Calculations on EuNi4Sb2 (R-3m) with MACE-MPA-0 (machine-learned potential) yield a cell volume V (hexagonal axes, 21 atoms) of 374.6 Å³ and a volume per atom of 17.84 Å³.

With optB86b-vdW, we obtain for Na2PdS2 (Cmc21) a cell volume V (Z = 4) of 397.4 Å³ and a volume per atom of 19.87 Å³.

With r²SCAN+rVV10, we obtain for GeTeS2 (Pbcm) a cell volume V of 466.6 Å³, a number of formula units Z of 4 and a volume per atom of 29.16 Å³.

Calculations on ZnIn2P2Br2 (R3m) with DFT (LDA) yield a cell volume V (hexagonal axes, Z = 6) of 1108 Å³.

With DFT-PBEsol, we obtain for V2InGe (P4/mmm) a cell volume V of 62.66 Å³, a number of formula units Z of 1 and a volume per atom of 15.67 Å³.

Calculations on AgRhCuSi (F-43m) with PET-MAD-S 1.6 (machine-learned potential) yield a cell volume V (16 atoms) of 215.4 Å³.

Calculations on InGeO3 (P-31m) with rVV10 yield a cell volume V (Z = 2) of 152.8 Å³ and a volume per atom of 15.28 Å³.

With DFT-r2SCAN, we obtain for TaNb3Ru4 (P4/mmm) a cell volume V (8 atoms) of 126.8 Å³ and a volume per atom of 15.85 Å³.

Calculations on Sr5Mg (R32) with MACE-MPA-0 (machine-learned potential) yield a cell volume V (hexagonal axes, Z = 3) of 878.9 Å³ and a volume per atom of 48.83 Å³.

With DFT-r2SCAN, we obtain for PbTi2SnO6 (Amm2) a cell volume V (Z = 2) of 268.8 Å³.

With PET-OMat-S (machine-learned potential), we obtain for HfTiCu2Ge2 (I4mm) a cell volume V (12 atoms) of 186.2 Å³.

Calculations on KRbAuBr3Cl (Pm) with r²SCAN+rVV10 yield a cell volume V of 231.9 Å³, a number of atoms in the cell of 7 and a volume per atom of 33.13 Å³.